Computed values

Calculations on zincblende cadmium(II) telluride [F-43m] (uniaxial ε_[110] = +4.5%, ε⊥ = 0) with r²SCAN+D4 yield an energy relative to the unstrained cell of 13.43 meV/atom and a uniaxial stress, positive in tension of 2.666 GPa.
Calculations on W2TeSe3 [P-3m1] with HSE06 yield a computed least direct gap of 1.12 eV.
With r²SCAN, we obtain for the (10-11) surface of Sr3MnN3 [P63/m] (ending in Sr over SrN) an outer atoms move out from slab middle (Sr) of -0.11 Å.
With r²SCAN, we obtain for Ag2B2Se3S [C2] a bulk over shear modulus of 3.66, a longitudinal sound speed of 4.38 km/s, a transverse sound speed of 1.96 km/s, a mean sound speed of 2.21 km/s, a Debye temperature of 250 K and a minimum lattice thermal conductivity of 0.67 W/(m K).
Calculations on the hexagonal magnesium boronitride(10-10) surface with r²SCAN yield a surface ionization energy of 3.78 eV.
With HSE06, we obtain for AlCuPt2 [Pmmm] a lowest optical phonon at the zone centre (negative if imaginary) of 89.41 cm⁻¹.
With r²SCAN, we obtain for Y2CS [R-3m] (at a temperature of 600 K) a frequency below which heat is carried in 100 nm grains (50%) of 114 cm-1 and a frequency below which heat is carried in 100 nm grains (90%) of 241 cm-1.
With HSE06, we obtain for CuAg2NaCl6 [P1] a computed band gap of 0.96 eV.